DFT results

Ga5ZnCo2 (space group #84); DFT-r2SCAN; plasma frequency 2.22 eV; rms Fermi velocity 3.73 ×10⁵ m/s; resistivity times mean free path 52.1 ×10⁻¹⁶ Ω m²; lowest plasma frequency 2.00 eV; highest plasma frequency 2.62 eV; resistivity times mean free path along best axis 38.1 ×10⁻¹⁶ Ω m²
GdKGe2O6 (space group #15); DFT-r2SCAN; field gradient Vzz (K) 1.74 ×10²¹ V/m²; field gradient's asymmetry (K) 0.53; quadrupole coupling size (K) 2.54 MHz; highest NQR line (K) 1.33 MHz; field gradient Vzz (Gd) 14.6 ×10²¹ V/m²; field gradient's asymmetry (Gd) 0.15
V2FeSe4 (space group #8), absolute temperature 600 K; DFT-r2SCAN; frequency below which heat is carried in 100 nm grains (50%) 58 cm-1; frequency below which heat is carried in 100 nm grains (90%) 144 cm-1
BaUI6 (space group Cc); DFT-HSE06; calculated band gap 2.46 eV
VCr2ZnO6 (space group #1); r²SCAN+U; elastic constant (C24) 9.8 GPa; elastic constant (C25) -13.9 GPa; elastic constant (C26) -3.4 GPa; elastic constant (C34) 3.0 GPa; elastic constant (C35) -11.2 GPa; elastic constant (C36) 0.1 GPa
GaMgAgSe3 (space group #20); DFT-HSE06; calculated least direct gap 2.06 eV
ScWFe4 (space group F-43m); DFT-r2SCAN; formation energy 0.07 eV per atom
TiLiF5 (space group #15), native F interstitial, at the allowed chemical potentials that minimize its formation energy; r²SCAN with HSE06 band edges; formation energy with Fermi level in mid gap 0.58 eV
C7H5ClN4 (space group #2); r²SCAN+rVV10; formation energy 0.11 eV per atom
Ga5InAsSb5 (space group #156); SevenNet-l3i5 (machine-learned potential); shear modulus (Hill average) 17.72 GPa; Young's modulus (Hill average) 44.17 GPa; elastic constant C11 54.62 GPa; elastic constant C12 17.08 GPa; elastic constant C13 14.72 GPa; elastic constant C33 59.20 GPa
In4ScCa3 (space group #123); DFT-r2SCAN; absorption of a small sphere in water (400 to 700 nm) 20 μm²/μm³; absorption of a small sphere in water (700 to 1350 nm) 6.5 μm²/μm³
orthorhombic perovskite samarium nickel oxide; r²SCAN+U (remark: 4f levels left out); net moment without 4f moments 1 μB per formula unit; magnetisation without 4f moments 0.21 T
ZnBeSeTe (space group #156); PET-OMat-S (machine-learned potential); formation energy -0.56 eV per atom
Mg4P6ON12 (space group #217); DFT-r2SCAN; isochoric specific heat at 298 K 0.700 J/(g K)
(100) BeCsF3 surface (space group #19), film thickness 9.6 Å; sX-LDA; calculated band gap 8.22 eV
ordered InAs0.75P0.25 (space group #215), As-on-In antisite defect, at the allowed chemical potentials that minimize its formation energy; r²SCAN+rVV10 with HSE06 band edges; formation energy with Fermi level at valence band top (charge +2) 0.66 eV; formation energy with Fermi level at valence band top (charge +1) 0.94 eV; formation energy with Fermi level at valence band top (charge 0) 1.58 eV; formation energy with Fermi level at valence band top (charge -1) 3.21 eV
SnF3 (space group #225); GW (G₀W₀@r²SCAN); calculated band gap 5.97 eV
monolayer WSe2 on Cu3Au(111); r²SCAN+rVV10; unrelaxed work of separation 0.592 J/m²; spacing 2.84 Å; work function of the contact 5.21 eV; change of vacuum level on adding the sheet -0.980 eV
ScEr2K3Se6 (space group #12); r²SCAN+rVV10; distance to the next valence band 0.00 eV
Cs3Ac2US6 (space group C2/m); DFT-HSE06; calculated band gap 1.21 eV
(114) Cr3Sr2As2O2 surface (space group #139), Cr-terminated, with SrAs beneath and, on the other side, SrAs-terminated, with Cr2O2 beneath; DFT-r2SCAN; mean surface energy 1.23 J/m²; mean tensile surface stress averaged over directions 0.2 N/m
Co2ThGe2 (space group #139); DFT-r2SCAN (remark: metallic, and in good metals electrons carry most of the heat); bulk over shear modulus 1.90; longitudinal sound speed 4.97 km/s; transverse sound speed 2.76 km/s; mean sound speed 3.07 km/s; Debye temperature 358 K; minimum lattice thermal conductivity 0.89 W/(m K)
CsAu2RhCl6 (space group R-3); DFT-PBEsol; formation energy -0.68 eV per atom
ordered Rb0.5K0.5SbS2 (space group #5), Ge incorporated on the Sb sublattice (site 2 of 2), substituted fraction x = 1/8; r²SCAN+rVV10; substitution energy 0.72 eV